At the DFT (PBEsol) level, thorium ruthenium silicide (ThRu₂Si₂) [I4/mmm, No. 139] shows a net magnetic moment of 0.00 μB/atom.

According to DFT (PBE), pyrite-type NiS2 [Pa-3] has a net magnetic moment of 0.00 μB/atom.